{"compound": "InGa3As2Sb2", "space_group": "Fmm2", "method": "GGA-PBE", "volume of the conventional unit cell [Å³]": 904.1, "number of formula units Z": 4}
{"compound": "Ca3V2O8", "space_group": "C2/m", "method": "r²SCAN+U", "volume of the conventional unit cell [Å³]": 335.7, "number of atoms in the cell": 26}
{"compound": "AgGa2", "space_group": "P4/mmm", "method": "GGA-PBE", "volume of the conventional unit cell [Å³]": 56.75, "number of atoms in the cell": 3}
{"compound": "RbLiCdO2", "space_group": "P3m1", "method": "r²SCAN", "volume of the conventional unit cell [Å³]": 78.03, "number of atoms in the cell": 5}